DFT results

When Rb2Zn3S4 (Ibam) is calculated with r2SCAN meta-GGA, the static dielectric constant is 9.1. When BiCrF5 (C2/c) is calculated with HSE06 hybrid DFT, the calculated band gap is 3.48 eV. When Cs3PdAu2Br9 (P-3m1) is calculated with r2SCAN+rVV10, the unscreened plasma energy of free electrons is 3.30 eV, the lowest plasmon is 2.08 eV, the width of clear window above plasmon is 0.00 eV, the plasmonic quality −ε1/ε2 at 633 nm is 0.42, the sunlight absorbed by an opaque piece is 54 % and the daylight through a 10 nm film is 82 %. We ran r2SCAN meta-GGA on CsV2OS2 (P4/mmm, #123) and found that its electrons per atom (filled shells, Cs 5p) is 6.0, its band centre from the Fermi level (filled shells, Cs 5p) is -9.54 eV, its electrons per atom (filled shells, V 3d) is 3.5, its band centre from the Fermi level (filled shells, V 3d) is -2.15 eV, its electrons per atom (filled shells, O 2p) is 5.0 and its band centre from the Fermi level (filled shells, O 2p) is -5.97 eV. When C10H11BrN4 (P-1, #2) is calculated with r2SCAN+rVV10, the mean electron effective mass is 4.40 m_e. We ran r2SCAN+rVV10 on Cm ScAl3N4(010) [wurtzite (11-20)] on R-3m YOF(0001) and found that its work of separation is 0.88 J/m², its shortest distance across is 1.77 Å and its interface dipole is 0.92 eV. We ran HSE06 + spin-orbit coupling on hole transport in YWN3 (P2_1/m, #11) and found that its highest power factor over relaxation time (300 K) is 21 ×10¹⁰ W/(m K² s), its highest power factor over relaxation time (600 K) is 44 ×10¹⁰ W/(m K² s) and its highest power factor over relaxation time (900 K) is 56 ×10¹⁰ W/(m K² s). We ran r2SCAN+rVV10 on CuAu (101) deposited on MoN (0001) and found that its work of separation is 2.27 J/m², its work of adhesion (at most twice the metal's surface energy) is 2.27 J/m² and its spacing is 1.49 Å.